Calculated properties

When triclinic Sn₂InRbSe₆ (space group P1, no. 1) is calculated with r2SCAN meta-GGA, the magnetic moment per formula unit is 0.00 μB.
We ran r2SCAN meta-GGA on fluorite-type lanthanum dihydride and found that its total magnetic moment per formula unit is 0.00 μB.
When rhombohedral LiTiS₂ (lithium titanium disulfide) (space group R3̄m, no. 166) is calculated with r2SCAN meta-GGA (remark: the magnetic order is undecided), the total spin moment is 0.99 μB per formula unit.
We ran DFT-LDA on PbTiN2 (space group P-6m2) (remark: another spin order may be lower) and found that its total spin moment is 0.53 μB/formula unit.
We ran HSE06 hybrid DFT on cubic Cs₂ReCl₆ (cesium hexachlororhenate) (space group Fm3̄m, no. 225) (remark: other calculations of this phase find no net moment) and found that its total magnetic moment per formula unit is 3.00 μ_B.
When tetragonal AlY₂Ca (space group P4/mmm, no. 123) is calculated with r2SCAN meta-GGA, the total magnetic moment per formula unit is 0.8 μB.
We ran DFT-LDA on orthorhombic CoFe₃Hf₄ (space group Pmmm, no. 47) and found that its net moment is 0.00 μB/formula unit.
When cubic HfB₁₂ (hafnium dodecaboride) (space group Fm3̄m, no. 225) is calculated with DFT (PBEsol), the total spin moment is 0.00 μB/formula unit.
We ran SCAN+rVV10 on orthorhombic Al₆PtCo₅ (space group Cmmm, no. 65) and found that its total magnetic moment is 2.59 μB/formula unit.
When cubic CrKCs₂O₃ (space group P2₁3, no. 198) is calculated with PBE+U (remark: another spin order may be lower), the magnetic moment is 3.00 μB per formula unit.
We ran DFT (PBEsol) on NbSn3 (space group P42/mnm) and found that its total spin moment is 0.00 μB/formula unit.
When hexagonal Ga₂Sc₂FeO₆N (space group P6₃mc, no. 186) is calculated with r2SCAN+U, the magnetic moment is 0.00 μB per formula unit.